Calculated properties

According to PBE, fcc Cu has a conventional cell volume of 47.43 Å³, a number of atoms in the cell of 4 and a volume per atom of 11.86 Å³.

At the r2SCAN level, MnTl2GeTe4 [I-42m, No. 121] shows a conventional cell volume (Z = 2) of 514.6 Å³.

At the r2SCAN+D3(BJ) level, As2Se3 [Pnma, No. 62] shows a conventional cell volume (20 atoms) of 493.8 Å³.

At the rev-vdW-DF2 level, SO2 [Aea2] shows a conventional cell volume of 207.2 Å³ and a number of atoms in the cell of 12.

At the r2SCAN+rVV10 level, the potassium yttrium cadmium telluride KYCdTe3 [Cmcm, No. 63] shows a conventional cell volume (24 atoms) of 810.7 Å³.

At the MACE-MPA-0 (machine-learned potential) level, CdLiPO4 [I-4, No. 82] shows a conventional cell volume (Z = 2) of 193.4 Å³ and a volume per atom of 13.82 Å³.

At the r2SCAN+rVV10 level, InWOBr4 [P-1, No. 2] shows a conventional cell volume (7 atoms) of 178.7 Å³.

According to r2SCAN, Rh3In2Ge5 [I4/mmm] has a conventional cell volume (Z = 4) of 700.4 Å³.

At the r2SCAN level, Ti3VS6 [R-3] shows a conventional cell volume (hexagonal axes) of 533.7 Å³, a number of formula units Z of 3 and a volume per atom of 17.79 Å³.

At the SevenNet-l3i5+D3(BJ) (machine-learned potential) level, the sodium silver gold oxide Na6AgAuO2 [Fm-3m, No. 225] shows a conventional cell volume of 773.5 Å³, a number of atoms in the cell of 40 and a volume per atom of 19.34 Å³.

According to r2SCAN, the iron copper antimonide FeCuSb [P4/nmm, No. 129] has a conventional cell volume of 95.64 Å³, a number of atoms in the cell of 6 and a volume per atom of 15.94 Å³.

At the r2SCAN+rVV10 level, K2NpCl6 [C2/m] shows a conventional cell volume of 529.9 Å³ and a number of atoms in the cell of 18.

According to r2SCAN, chalcopyrite InAgSe2 [I-42d, No. 122] has a conventional cell volume of 449.1 Å³ and a number of atoms in the cell of 16.

At the r2SCAN+rVV10 level, KBrO3 [R3m, No. 160] shows a conventional cell volume (hexagonal axes) of 243.0 Å³ and a number of formula units Z of 3.

According to r2SCAN+rVV10, CdHgAsBr [P2/m, No. 10] has a conventional cell volume (Z = 2) of 234.6 Å³.

According to PET-OMAD-S (machine-learned potential), the hafnium zirconium nitride Hf2ZrN [Cmmm, No. 65] has a conventional cell volume of 137.4 Å³ and a number of atoms in the cell of 8.